crystal	symmetry	method	remark	formation energy [eV per atom]
Y5AsSb4	I4/mmm	r²SCAN	doubtful: it includes the strain energy of another functional's geometry	-1.46
CaGaPb	#194	SevenNet-l3i5 (machine-learned potential)	-	-0.37
K<sub>3</sub>Nd(C<sub>2</sub>O<sub>4</sub>)<sub>3</sub>·3H<sub>2</sub>O	#2	r2SCAN+rVV10	-	-1.62
Sc2ZrGaO	P4/mmm	SCAN+rVV10	-	-1.58